compound  functional  static dielectric constant
gamma-Bi2MoO6  r²SCANh  40.3